DFT results

DFT (r2SCAN) run on Nb2WMn [P4/mmm] finished: energy above the convex hull = 73 meV/atom, crystal binding energy relative to isolated atoms = 5.99 eV per atom, DOS at E_F = 0.51 per eV per atom, bare electronic specific heat coefficient γ = 4.84 mJ/(mol K²), ρ = 10.85 g/cm^3, E_form (SOC) = 0.038 eV per atom
DFT (r2SCAN) run on tetragonal Pd4Cu3Al [I4/mmm] finished: energy above the convex hull = 0.0 meV/atom, crystal binding energy relative to isolated atoms = 4.38 eV per atom, DOS at E_F = 0.24 per eV per atom, bare electronic specific heat coefficient γ = 4.48 mJ/(mol K²), ρ = 10.01 g/cm^3
r2SCAN+rVV10 run on orthorhombic Ca4AsNTe [Cmcm] finished: C_V at 50 K = 51.8 J/(mol K), C_V at 100 K = 104.3 J/(mol K), C_V at 200 K = 145.6 J/(mol K), C_V at 298 K = 159.6 J/(mol K), C_V at 600 K = 170.8 J/(mol K), C_V at 1000 K = 172.9 J/(mol K)
DFT (r2SCAN) run on orthorhombic Nb5Ru6Au [Immm] finished: energy above the convex hull = 47 meV/atom, crystal binding energy relative to isolated atoms = 6.35 eV per atom, DOS at E_F = 0.84 per eV per atom, bare electronic specific heat coefficient γ = 23.8 mJ/(mol K²), ρ = 11.16 g/cm^3, E_form (SOC) = -0.242 eV per atom
r2SCAN+rVV10, harmonic run on stannite-type Cu2CdSiTe4 finished: upper bound over lower bound of the lowest forbidden phonon frequency range (DFT-r2SCAN, 1 if there is none) = 1.8, r2SCAN zero-point vibrational energy = 26.2 meV/atom, phonon entropy at 298 K calculated with r2SCAN = 322.4 J/(mol K)
DFT (r2SCAN) run on Sc5As2Te2 [Cmce] finished: energy above the convex hull = 109 meV/atom, crystal binding energy relative to isolated atoms = 4.65 eV per atom, DOS at E_F = 0.48 per eV per atom, bare electronic specific heat coefficient γ = 10.26 mJ/(mol K²), ρ = 5.31 g/cm^3, E_form (SOC) = -1.262 eV per atom
PBEsol+DMFT run on hexagonal RuI3 [P6_3/mcm] finished: electronic specific-heat coefficient γ = 14.544 mJ/(mol K²)
DFT (r2SCAN) run on monoclinic Ca2PtGe3 [Cm] finished: energy above the convex hull = 97 meV/atom, crystal binding energy relative to isolated atoms = 4.30 eV per atom, DOS at E_F = 0.24 per eV per atom, bare electronic specific heat coefficient γ = 3.42 mJ/(mol K²), ρ = 6.68 g/cm^3, E_form (SOC) = -0.712 eV per atom
r2SCAN, harmonic run on orthorhombic V3GaC [Cmcm] finished: upper bound over lower bound of the lowest forbidden phonon frequency range (DFT-r2SCAN, 1 if there is none) = 1.74, r2SCAN zero-point vibrational energy = 58.9 meV/atom, phonon entropy at 298 K calculated with r2SCAN = 106.5 J/(mol K)
DFT (r2SCAN) run on VWCr [Cmcm] finished: energy above the convex hull = 74 meV/atom, crystal binding energy relative to isolated atoms = 5.36 eV per atom, DOS at E_F = 0.44 per eV per atom, bare electronic specific heat coefficient γ = 3.09 mJ/(mol K²), ρ = 11.76 g/cm^3, E_form (SOC) = 0.027 eV per atom
a learned potential, harmonic, at constant volume, without any electrons' part, on a structure that the potential relaxed and DFT didn't run on tetragonal In2SbTe [P4/mmm] finished: harmonic phonon heat capacity at 298 K calculated with a machine-learned potential = 98.0 J/(mol K)
DFT (r2SCAN) run on CrIrPd2 [P4/mmm] finished: energy above the convex hull = 152 meV/atom, crystal binding energy relative to isolated atoms = 4.74 eV per atom, DOS at E_F = 1.08 per eV per atom, bare electronic specific heat coefficient γ = 10.16 mJ/(mol K²), ρ = 13.18 g/cm^3, E_form (SOC) = -0.041 eV per atom